Simulation summary

tetragonal BiOCl(001) on a cubic GaAs(100) substrate, lattice match 2; r2SCAN+rVV10 with HSE06 band edges; valence band offset ΔEv (positive if lower in GaAs) -3.42 eV; conduction band offset ΔEc (positive if lower in GaAs) -1.36 eV
tetragonal InGaP2(100) [zincblende (110)] on a tetragonal Ga2AsP(100) [zincblende (110)] substrate; r2SCAN+rVV10 (remark: not checked against measurements); valence band offset ΔEv (positive if lower in Ga2AsP) -0.13 eV; conduction band offset ΔEc (positive if lower in Ga2AsP) -0.14 eV
hexagonal CdSe(11-20) on an orthorhombic Ca2Si(001) substrate; r2SCAN+rVV10 with HSE06 band edges; valence band offset ΔEv (positive if lower in Ca2Si) -1.87 eV; conduction band offset ΔEc (positive if lower in Ca2Si) -1.09 eV
hexagonal GaS(0001) on a rhombohedral AlF3(0001) substrate; r2SCAN+rVV10 with HSE06 band edges; valence band offset ΔEv (positive if lower in AlF3) 8.36 eV; conduction band offset ΔEc (positive if lower in AlF3) -0.111 eV
fluorite CaF2(111) on a PbFCl-type NdSF(001) substrate; r2SCAN+rVV10 with HSE06 band edges (remark: 4f levels left out); valence band offset ΔEv (positive if lower in NdSF) -4.12 eV; conduction band offset ΔEc (positive if lower in NdSF) 3.32 eV
tetragonal K2PdCl4(111) on an enargite Cu3AsS4(110) substrate; r2SCAN+rVV10 with HSE06 band edges; valence band offset ΔEv (positive if lower in Cu3AsS4) -1.94 eV; conduction band offset ΔEc (positive if lower in Cu3AsS4) 0.137 eV
cubic NaF(100) on a cubic Si(111) substrate, lattice match 3; r2SCAN+rVV10 with HSE06 band edges; valence band offset ΔEv (positive if lower in Si) -6.19 eV; conduction band offset ΔEc (positive if lower in Si) 1.53 eV
orthorhombic LaYO3(100) on a tetragonal Cu2CdGeSe4(001) substrate; r2SCAN+rVV10 with HSE06 band edges; valence band offset ΔEv (positive if lower in Cu2CdGeSe4) -2.29 eV; conduction band offset ΔEc (positive if lower in Cu2CdGeSe4) 3.24 eV